Computed values

[DFT-r2SCAN] β-Y2NCl3 (space group C2/m): rms vibrational amplitude of yttrium along a single axis at T = 298 K = 0.093 Å, rms vibrational amplitude of nitrogen along a single axis at T = 298 K = 0.096 Å, rms vibrational amplitude of chlorine along a single axis at T = 298 K = 0.111 Å
[DFT-r2SCAN] CaLa2Cu2Al7 (space group No. 166): main component Vzz of the EFG tensor at Ca = 1.19 ×10²¹ V/m², electric field gradient asymmetry η at the calcium nucleus = 0.00, magnitude of CQ(Ca) = 1.17 MHz, Ca NQR frequency ν_NQR (highest line) = 0.251 MHz, main component Vzz of the EFG tensor at La = -3.14 ×10²¹ V/m², electric field gradient asymmetry η at the lanthanum nucleus = 0.00